Ga5As3Te3 in Pmm2 by r2SCAN → total magnetic moment per formula unit 0.00 Bohr magnetons